Simulation summary

crystal, functional, separation work [J m-2], closest atomic contact across the interface [angstrom], work function of Nb₃Si minus that of Nb₅Se₄ [eV]
tetragonal Nb₃Si(100) on top of tetragonal Nb₅Se₄(100), r2SCAN+rVV10, 2.15, 2.51, 0.28